Calculated properties

At the r2SCAN+rVV10 level, NaGaBr₄ (sodium tetrabromogallate) (P2₁2₁2₁) shows a total spin moment of 0.00 μB/formula unit.

At the r2SCAN+rVV10 level, HfTi5N6 (C2/m) shows a total magnetic moment of 0.00 μB per formula unit.

According to r2SCAN, Ga₂Co₃ (R3̄m) has a total magnetic moment of 0.00 μB per formula unit.

At the r2SCAN level, Rh2Sn6Ge (P-3m1) shows a total magnetic moment of 0.00 μB per formula unit.